Pb4GeSe3Te2 in R3m was studied in PET-OMat-S (machine-learned potential), where its lowest optical-branch frequency at the BZ center (negative for an imaginary mode) equals -66.66 cm⁻¹. Within PET-OMat-S (machine-learned potential), VMnFeGa in F-43m (uniaxial [111] strain of +1.2%) is found to have a mean atomic volume of 12 Å^3/atom. MgZr2N3 in I41/amd was studied in r2SCAN, where its smallest principal value of ħω_p equals 3.87 eV, its principal plasma energy ratio ħω_p,mid/ħω_p,max equals 1, its flat-surface solar absorptance equals 49 %, its luminous transmittance in daylight (200 nm film) equals 10 %, its Q_LSP (−ε′/ε″) at 555 nm equals 0.00 and its R(555 nm) equals 9 %. double perovskite Sr2YBiO6 (at T = 300 K) was studied in r2SCAN, where its third- to second-order force ratio F_3/F_2 in percent at classical thermal displacements equals 16, its 4ph percentage of the scattering rate of heat-carrying modes equals 11 and its off-diagonal contribution to lattice thermal conductivity in percent equals 11. Fe2Ni5Pd5 in C2/m was studied in r2SCAN, where its resistivity × MFP, worst axis equals 13.1 ×10⁻¹⁶ Ω m² and its transport spin polarization equals 73 %. Within r2SCAN, CsKCN2 in Cm is found to have a principal component of the electric field gradient at the cesium site of -5.67 ×10²¹ V/m², a Cs-site field-gradient asymmetry parameter of 0.94, a magnitude of e²qQ/h at the Cs site of 0.470 MHz, a highest-frequency Cs NQR line of 0.091 MHz, a principal component of the electric field gradient at the potassium site of 0.78 ×10²¹ V/m² and a K-site field-gradient asymmetry parameter of 0.83. NbCu3Po4 in P-43m was studied in r²SCAN+rVV10, where its total magnetic moment per atom equals 0.0 Bohr magnetons per atom. Within HSE06, NiPd12Pt3 in P4/mmm is found to have a theoretical band-gap energy of 0.0 eV. Within r²SCAN+U, Na2CuO2 in Immm is found to have a total magnetic moment per atom of 0.0 Bohr magnetons per atom. Within r²SCAN+rVV10 with HSE06 band edges, orthorhombic Sr2Ta2O7(010)/rhombohedral RbYS2(10-14) is found to have a valence-band edge of Sr2Ta2O7 above that of RbYS2 of -2.72 eV and a conduction-band edge of Sr2Ta2O7 above that of RbYS2 of -1.59 eV. Tb on BAs(001) was studied in r²SCAN with HSE06 band edges (remark: this method failed a lab check: a barrier's change between two contacts on one III–V crystal; this method failed a lab check: a barrier's change between two nitrides or other such compounds on Si or Ge; 4f levels left out), where its Schottky barrier Φ_n equals 0.92 eV and its Schottky barrier Φ_p equals 0.84 eV. Within r²SCAN+rVV10, Cs2LiAlP2 in Ibam is found to have an energy above the hull (EAH) of 0.0 meV/atom, an E_coh per atom of 3.12 eV per atom and a crystal density of 3.77 g cm⁻³. Within r²SCAN+U+rVV10, Cu2CoBr5 in Cm is found to have a magnitude of e²qQ/h at the Co site of 10.5 MHz and a highest-frequency Co NQR line of 2.25 MHz. Within r2SCAN, LiYCu2P2 in P-3m1 is found to have a resistivity × MFP, worst axis of 94.7 ×10⁻¹⁶ Ω m². Within r2SCAN, Y6CN2S3 in C2/m is found to have a mean atoms-in-molecules (AIM) basin volume for Y of 14.2 Å3, a mean atoms-in-molecules (AIM) basin volume for C of 20.3 Å3, a mean atoms-in-molecules (AIM) basin volume for N of 17.6 Å3 and a mean atoms-in-molecules (AIM) basin volume for S of 25.5 Å3. Within r2SCAN, Hf3FeN in Cmcm is found to have a θ_CW of -360 K. Within r2SCAN, Ti3Pt2Ga4 in C2/m is found to have an average Bader charge of Ti of 1.30 e, an average Bader charge of Pt of -1.75 e and an average Bader charge of Ga of -0.10 e. Po2Te3 in P3121 was studied in PBEsol, where its shear elastic modulus equals 22 GPa and its elastic modulus (E) equals 56 GPa. Within G0W0@r²SCAN, before the exciton, RbTlO2 in R-3m is found to have a theoretical E_g (G0W0, no excitonic correction) of 2.14 eV. La5PtAg2 in Pbam was studied in r2SCAN, where its free-carrier plasma frequency equals 2.11 eV, its square root of the mean-square Fermi velocity equals 2.11 ×10⁵ m/s, its product of resistivity and mean free path equals 25.2 ×10⁻¹⁶ Ω m², its minimum plasma energy ħω_p equals 1.51 eV, its maximum plasma energy ħω_p equals 2.50 eV and its resistivity–mean free path product along the best axis equals 18.2 ×10⁻¹⁶ Ω m². Sr2Ni3ZnGe4 in P-4m2 was studied in r2SCAN, where its shear elastic modulus equals 47.3 GPa, its elastic modulus (E) equals 121 GPa, its Poisson ratio (ν) equals 0.28, its crystal density equals 6.61 g cm⁻³, its bulk modulus B equals 90.0 GPa and its universal anisotropy index A^U equals 0.36. Within r2SCAN, Li4AlRhO6 in C2 is found to have a total magnetic moment per atom of 0.2 Bohr magnetons per atom. Within r2SCAN, La2Ag3Al in Cm is found to have an ε_1 at 633 nm of -7.7 and an imaginary part of the relative permittivity at 633 nm of 15. Within LDA, CsRbPbBrI3 in Imm2 (remark: doubtful) is found to have an average ε_∞ of 4.383 and a zero-frequency electronic refractive index (directional average) of 2.094. C16H12Br2N4O in Fdd2 was studied in r²SCAN+rVV10, where its energy above the hull (EAH) equals 347 meV/atom, its E_coh per atom equals 5.03 eV per atom and its crystal density equals 1.96 g cm⁻³. Within HSE06, Sr2Ag2US6 in C2/m is found to have a theoretical band-gap energy of 1.6 eV. YAg2Zn3 in P6/mmm was studied in r2SCAN, where its ΔH_f equals -0.3 eV per atom. Within r²SCAN+rVV10, monolayer InSe on Ag(111) is found to have a work per unit area to rigidly separate the interface of 0.587 J m⁻², an interfacial spacing of 2.68 angstrom, a contact work function of 4.36 eV and a vacuum level with the sheet relative to that without it of -0.0688 eV. Ni5GaSi in P4/mmm was studied in r2SCAN (remark: metallic, and in good metals electrons carry most of the heat), where its bulk/shear modulus ratio equals 2.72, its longitudinal sound velocity v_L equals 6.03 km s⁻¹, its transverse elastic wave velocity v_t equals 2.99 km s⁻¹, its average speed of sound equals 3.36 km s⁻¹, its T_Debye equals 443 K and its κ_ph,min equals 1.3 W/(m K). MoPd3 in R-3m was studied in r²SCAN+rVV10, where its compression modulus equals 218 GPa. LiAg6F12 in P-1 was studied in r2SCAN, where its total magnetic moment per atom equals 0.2 Bohr magnetons per atom. Sb2O2S in Pnnm was studied in r²SCAN+D3(BJ)-ATM, where its m_e* equals 0.24 m_e.